Calculated properties

compound, symmetry, system, functional, formation energy from the elements [eV/atom], expt.
GdTh2Si6, P6/mmm, -, r²SCAN, -0.60, -
B1 ThC, -, -, PBEsol, -0.26, "formation enthalpy = -123.8 kJ/mol (face-centred cubic, 298 K)"
La₂AgSBr₅, Pm, -, r²SCAN, -1.91, -
As2PoTe2, C2/m, -, r2SCAN+rVV10, 0.01, -
CoTcO₃, R3̄, -, r²SCAN, -1.44, -
YRuSb, F4̄3m, -, r²SCAN, -0.55, -
Y₂Ta₇Os₃B₈, Pmmm, no spin, PBE, -0.61, -
Na₃Ni₄Se₈, R3̄m, -, r2SCAN+rVV10, -0.58, -
Cs₂IrTlH₆, Fm3̄m, -, HSE06, -0.26, -
CoAlSe2, I-42d, -, r²SCAN, -0.58, -
MnRuCl₆, C2, -, r2SCAN+rVV10, -1.14, -
CsInPo₂, I4/mcm, -, r2SCAN+rVV10, -0.75, -
K2Ca(CO3)2, R-3m, -, HSE06+D3, -2.17, -
SrMn₂N₂, I4/mmm, -, r²SCAN, -0.64, -
ordered Zr₀.₂₅Ti₀.₇₅H, Fm3̄m, -, r²SCAN, -0.37, -
Ba₂Zn₂As₂O, C2/m, -, r²SCAN, -1.41, -